Calculated properties

barium rhodate (BaRhO3) in R3̄m, No. 166 | r²SCAN | energy above hull (E_hull): 7 meV/atom | crystal binding energy relative to isolated atoms: 5.06 eV/atom | density of states at the Fermi level: 0.26 per eV per atom | γ_bare: 3.05 mJ/(mol K²) | mass per unit volume: 6.85 g/cm3
Nb2RhS6 in C2/m | r²SCAN+rVV10 | energy above hull (E_hull): 57 meV/atom | crystal binding energy relative to isolated atoms: 5.16 eV/atom | density of states at the Fermi level: 0.22 per eV per atom | γ_bare: 4.59 mJ/(mol K²) | mass per unit volume: 4.63 g/cm3
CoCl₃F₄ in P1̄, No. 2 | r²SCAN+U+rVV10 | energy above hull (E_hull): 63 meV/atom | density of states at the Fermi level: 0.19 per eV per atom | γ_bare: 3.60 mJ/(mol K²) | mass per unit volume: 2.76 g/cm3
AuIr₂Ca₆ in Immm, No. 71 | r²SCAN | energy above hull (E_hull): 48 meV/atom | crystal binding energy relative to isolated atoms: 3.78 eV/atom | density of states at the Fermi level: 0.42 per eV per atom | γ_bare: 8.82 mJ/(mol K²) | mass per unit volume: 5.60 g/cm3 | formation energy E_f calculated with spin–orbit coupling (SOC): -0.413 eV/atom